1. monoclinic calcium dicarbide-II: r²SCAN unit-cell volume 193.9 Å³, number of formula units Z 4
2. Li4Ti2SiGeO10 [P-4m2, no. 115]: MACE-MPA-0 (machine-learned potential) conventional cell volume 196.3 Å³, number of formula units Z 1
3. fcc vanadium metal: LDA conventional cell volume 51.87 Å³, number of atoms in the cell 4, volume per atom 12.97 Å³
4. orthorhombic lanthanum indium oxide: SevenNet-0 (machine-learned potential) unit cell volume 289.7 Å³, number of atoms in the cell 20
5. SrNbO3 [R-3c, no. 167]: r²SCAN volume of the conventional unit cell (hexagonal axes) 393.0 Å³, number of atoms in the cell 30
6. PtGaGe [Pnma, no. 62]: PBEsol unit cell volume 211.2 Å³, number of formula units Z 4
7. L11 PdPt [R-3m, no. 166]: PBEsol unit cell volume (hexagonal axes, Z = 3) 88.34 Å³
8. SrCaSn2O6 [P4/mmm]: MACE-MPA-0 (machine-learned potential) unit cell volume 136.7 Å³, number of formula units Z 1